crystal, symmetry, system, theory, remark, result
RbNiMnS3, P21/m, -, DFT (r2SCAN), -, "electrons per atom (filled shells, Rb 4p) 6.0; band centre from the Fermi level (filled shells, Rb 4p) -11.46 eV; electrons per atom (filled shells, Ni 3d) 8.6; band centre from the Fermi level (filled shells, Ni 3d) -2.56 eV; electrons per atom (filled shells, Mn 3d) 5.2; band centre from the Fermi level (filled shells, Mn 3d) -3.38 eV"
Cs2H2FCl3, No. 42, "ε_[100] = +1.2%, uniaxial", HSE06+BSE, -, binding energy of the lowest direct exciton 1.020 eV; energy of the lowest bright exciton 5.085 eV; refractive index at 589 nm with excitons 1.683
AgPbAsTe3, No. 11, -, r²SCAN+rVV10, -, quadrupole coupling size (As) 32.7 MHz; highest NQR line (As) 17.3 MHz
F-43m GaAs(110) on Pcca BiGaO3(001), -, -, r²SCAN+rVV10, -, work of separation 1.03 J/m²; shortest distance across 1.92 Å; interface dipole 0.23 eV
ZrTi2Te6, No. 162, -, DFT (LDA), -, calculated band gap 0.00 eV
Sc2NiAl8, No. 123, -, DFT (r2SCAN), -, permittivity at 633 nm (ε1) 7.4; permittivity at 633 nm (ε2) 26
YFeInGaN4, P1, -, DFT (r2SCAN), -, magnetic moment 0.00 μB/atom
Pd4Cu3Ga2, P-3m1, -, DFT (r2SCAN), -, colour CIELAB (L*) 82; colour CIELAB (a*) 1; colour CIELAB (b*) 9; colour CIELAB (C*) 9
U3HfSb5, No. 193, -, r²SCAN+rVV10, -, states at the Fermi level per eV per atom of its element (U 6d) 0.23; states at the Fermi level per eV per atom of its element (U 5f) 0.91; states at the Fermi level per eV per atom of its element (Hf 5d) 0.55; states at the Fermi level per eV per atom of its element (Sb 5s) 0.013; states at the Fermi level per eV per atom of its element (Sb 5p) 0.22
CoAg5, No. 65, -, PET-OMat-S (machine-learned potential), not the ground state, volume 16.8 Å³/atom
LiIrS2, R-3m, -, CAM-B3LYP, -, calculated smallest direct gap 5.218 eV
double perovskite Sr2DyRuO6, -, -, r²SCAN and HSE06, -, strongest infrared line 521 cm-1; strongest infrared line's intensity 2161 km/mol; total infrared intensity 12439 km/mol; highest polar longitudinal frequency 731 cm-1
CuZn2GaTe4, No. 121, temperature: 300, hybrid DFT (HSE06), -, lattice thermal conductivity in its best direction at 300 K by the Boltzmann equation in HSE06 10.98 W/(m K); mean lattice thermal conductivity with one isotope of each element at 300 K by the Boltzmann equation in HSE06 10.85 W/(m K); share of the heat-carrying phonons' scattering that is by four-phonon collisions at 300 K by the Boltzmann equation in HSE06 15.0 %; free path beyond which half of the heat is carried at 300 K by the Boltzmann equation in HSE06 180.2 nm; lattice thermal conductivity along a at 300 K by the Boltzmann equation in HSE06 10.44 W/(m K); lattice thermal conductivity along b at 300 K by the Boltzmann equation in HSE06 10.44 W/(m K)
CrBO3, R-3c, -, r²SCAN+U, -, Curie temperature 6.9 K; mean field temperature 9.8 K; Curie Weiss temperature 9.8 K; magnon bandwidth 3.8 meV; spin wave stiffness 8.2 meV Å²; exchange stiffness 0.23 pJ/m
C10H12ClNO3, No. 4, -, r²SCAN+rVV10, -, calculated least direct gap 3.66 eV
NbRuCu, No. 107, -, SG4, -, elastic constant C13 158.1 GPa; elastic constant C33 361.5 GPa; elastic constant C44 81.39 GPa; Poisson's ratio (Hill average) 0.371